First-principles data

MgRuGe (Pnma); r2SCAN+rVV10; unit cell volume (Z = 4) 193.7 Å³; volume per atom 16.14 Å³